Ca5Sb3F [No. 140] was studied in r2SCAN+rVV10, where its elastic stiffness constant C11 equals 80.3 GPa, its elastic stiffness constant C12 equals 21.6 GPa, its elastic stiffness constant C13 equals 29.4 GPa, its elastic stiffness constant C33 equals 74.4 GPa, its elastic stiffness constant C44 equals 30.3 GPa and its elastic stiffness constant C66 equals 38.6 GPa. Ga2Mg3Ba2 [No. 12] was studied in r2SCAN meta-GGA, where its elastic stiffness constant C44 equals 15.7 GPa, its elastic stiffness constant C55 equals 23.2 GPa, its elastic stiffness constant C66 equals 11.1 GPa, its elastic stiffness constant C15 equals -12.4 GPa, its elastic stiffness constant C25 equals 8.5 GPa and its elastic stiffness constant C35 equals -3.3 GPa. Within r2SCAN meta-GGA, T′-Nd2CuO4 [I4/mmm] is found to have an elastic stiffness constant C11 of 265 GPa, an elastic stiffness constant C12 of 158 GPa, an elastic stiffness constant C13 of 70.5 GPa, an elastic stiffness constant C33 of 242 GPa, an elastic stiffness constant C44 of 44.8 GPa and an elastic stiffness constant C66 of 127 GPa. Within r2SCAN meta-GGA, PdZnO3 [No. 148] is found to have an elastic stiffness constant C15 of -22.7 GPa. Within r2SCAN+rVV10, Ba4Si3Br2 [P21/c] is found to have an elastic stiffness constant C44 of 22.7 GPa, an elastic stiffness constant C55 of 18.2 GPa, an elastic stiffness constant C66 of 14.1 GPa, an elastic stiffness constant C15 of 1.2 GPa, an elastic stiffness constant C25 of 0.5 GPa and an elastic stiffness constant C35 of -3.2 GPa. Within r2SCAN meta-GGA, magnesium niobate [No. 14] is found to have an elastic stiffness constant C46 of 0.3 GPa. Within r2SCAN+U, vanadium sesquioxide [No. 1] is found to have an elastic stiffness constant C44 of 82.0 GPa, an elastic stiffness constant C55 of 59.0 GPa, an elastic stiffness constant C66 of 92.0 GPa, an elastic stiffness constant C14 of 5.8 GPa, an elastic stiffness constant C15 of -1.4 GPa and an elastic stiffness constant C16 of 3.4 GPa. Ga7Cu2La3 [No. 166] was studied in r2SCAN meta-GGA, where its elastic stiffness constant C11 equals 139 GPa, its elastic stiffness constant C12 equals 43.1 GPa, its elastic stiffness constant C13 equals 58.8 GPa, its elastic stiffness constant C33 equals 135 GPa, its elastic stiffness constant C44 equals 60.8 GPa and its elastic stiffness constant C14 equals -8.8 GPa. Within r2SCAN meta-GGA, Cr2Mo6V3 [No. 12] is found to have an elastic stiffness constant C46 of -31.5 GPa. Within r2SCAN meta-GGA, Zn2Pd2Ba [No. 139] is found to have an elastic stiffness constant C11 of 102 GPa, an elastic stiffness constant C12 of 35.5 GPa, an elastic stiffness constant C13 of 63.9 GPa, an elastic stiffness constant C33 of 94.6 GPa, an elastic stiffness constant C44 of 30.4 GPa and an elastic stiffness constant C66 of 11.6 GPa. niobium gallium carbide [No. 160] was studied in r2SCAN meta-GGA, where its elastic stiffness constant C11 equals 335 GPa, its elastic stiffness constant C12 equals 96.6 GPa, its elastic stiffness constant C13 equals 132 GPa, its elastic stiffness constant C33 equals 308 GPa, its elastic stiffness constant C44 equals 131 GPa and its elastic stiffness constant C14 equals -18.9 GPa. NaSb5O8 [No. 2] was studied in r2SCAN meta-GGA, where its elastic stiffness constant C44 equals 25.4 GPa, its elastic stiffness constant C55 equals 14.4 GPa, its elastic stiffness constant C66 equals 17.3 GPa, its elastic stiffness constant C14 equals 2.0 GPa, its elastic stiffness constant C15 equals 4.6 GPa and its elastic stiffness constant C16 equals 15.3 GPa. Y3Sb2Se [No. 71] was studied in r2SCAN+rVV10, where its elastic stiffness constant C11 equals 126 GPa, its elastic stiffness constant C12 equals 19.7 GPa, its elastic stiffness constant C13 equals 65.6 GPa, its elastic stiffness constant C22 equals 176 GPa, its elastic stiffness constant C23 equals 18.7 GPa and its elastic stiffness constant C33 equals 128 GPa. orthorhombic perovskite calcium hafnate was studied in r2SCAN meta-GGA, where its elastic stiffness constant C11 equals 325 GPa, its elastic stiffness constant C12 equals 91.4 GPa, its elastic stiffness constant C13 equals 124 GPa, its elastic stiffness constant C22 equals 316 GPa, its elastic stiffness constant C23 equals 89.8 GPa and its elastic stiffness constant C33 equals 282 GPa. ScW4O12 [C2/m] was studied in r2SCAN+U, where its elastic stiffness constant C44 equals 54.5 GPa, its elastic stiffness constant C55 equals 205 GPa, its elastic stiffness constant C66 equals 54.5 GPa, its elastic stiffness constant C15 equals -26.9 GPa and its elastic stiffness constant C25 equals 63.3 GPa. Within r2SCAN+U, SnCr2SrO6 [No. 146] is found to have an elastic stiffness constant C11 of 319 GPa, an elastic stiffness constant C12 of 136 GPa, an elastic stiffness constant C13 of 103 GPa, an elastic stiffness constant C33 of 237 GPa, an elastic stiffness constant C44 of 91.0 GPa and an elastic stiffness constant C14 of -2.4 GPa.